First-principles data

## amorphous B19Co65Nb16
DFT-r2SCAN results
remark: a learned potential made the glass
vibrational entropy at 300 K: 3.10 k_B per atom
zero-point energy: 47.0 meV per atom

## Hf3ZrCo4Ni4In4 [P-43m]
PBEsol+DMFT results
coefficient of the T-linear term in the electronic heat capacity: 66.62 mJ/(mol K²)

## SrCdSn2O6 [#146]
DFT-r2SCAN results
average linear CTE at 300 K: 6.785 10⁻⁶/K
mean Gruneisen parameter ⟨γ⟩ (300 K): 1.110
Cp (300 K): 199.8 J/(mol K)
entropy S at T = 298.15 K: 216.6 J/(mol K)

## Y3NiAl3Ge2 [#189]
DFT-r2SCAN results
vibrational entropy S_vib at T = 50 K: 18.0 J/(mol K)
vibrational entropy S_vib at T = 100 K: 79.2 J/(mol K)
vibrational entropy S_vib at T = 200 K: 194.4 J/(mol K)
vibrational entropy S_vib at T = 298 K: 275.4 J/(mol K)
vibrational entropy S_vib at T = 600 K: 426.6 J/(mol K)
vibrational entropy S_vib at T = 1000 K: 540.0 J/(mol K)

## Ag2HgGeTe2Se2 [#5]
r2SCAN+rVV10 results
C_V at 50 K: 102.4 J/(mol K)
C_V at 100 K: 156.0 J/(mol K)
C_V at 200 K: 185.6 J/(mol K)
C_V at 298 K: 192.8 J/(mol K)
C_V at 600 K: 197.6 J/(mol K)
C_V at 1000 K: 199.2 J/(mol K)

## Ta5Ga3 [#140]
r2SCAN, harmonic, at constant volume results
isochoric heat capacity at 298 K from r2SCAN harmonic lattice dynamics: 188.0 J/(mol K)

## NbMo [#65]
DFT-r2SCAN results
minimum optical phonon frequency ω_min at the Γ point (imaginary modes negative): 197.5 cm⁻¹
average linear CTE at 300 K: 5.790 10⁻⁶/K
mean Gruneisen parameter ⟨γ⟩ (300 K): 1.653
Cp (300 K): 47.76 J/(mol K)
entropy S at T = 298.15 K: 59.08 J/(mol K)

## La6Bi5Te [#12]
r2SCAN+rVV10 results
energy above the convex hull: 0.0 meV per atom
E_coh per atom: 4.80 eV/atom
D(E_F): 0.24 per eV per atom
unenhanced Sommerfeld coefficient γ: 6.8 mJ/(mol K²)
crystal density: 7.73 g/cc
E_form (SOC): -1.404 eV/atom

## Ni5Sb2 with Zn on 10 of 20 Ni sites
DFT-r2SCAN results
remark: it fails the test of stability
volume change relative to the constituent elements: -10.1 %
formation enthalpy ΔH_f: -0.0856 eV/atom
energy relative to competing phases: 0.13 eV/atom

## Cu2CrSe4 [#40]
PBEsol+DMFT results
coefficient of the T-linear term in the electronic heat capacity: 39.697 mJ/(mol K²)

## Rb2GaNp3O12 [R-3m]
DFT-r2SCAN results
energy above the convex hull: 57 meV per atom
E_coh per atom: 5.52 eV/atom
D(E_F): 0.57 per eV per atom
unenhanced Sommerfeld coefficient γ: 24.1 mJ/(mol K²)
crystal density: 6.20 g/cc
E_form (SOC): -2.709 eV/atom

## LiEr4Ge4 [#62]
r2SCAN, harmonic results
r2SCAN vibrational entropy at 298 K: 333.0 J/(mol K)
highest optical phonon frequency at the Gamma point calculated with r2SCAN without LO/TO splitting: 370 cm⁻¹
wavenumber of the largest imaginary mode at the r²SCAN level (written as negative, 0 if absent): 0 cm⁻¹
r2SCAN frequency of the lowest optical mode at Γ (negative values denote imaginary frequencies): 51 cm⁻¹
mean vibrational frequency from the r²SCAN functional: 147 cm⁻¹
zero-point energy (ZPE) calculated with r2SCAN: 27.4 meV per atom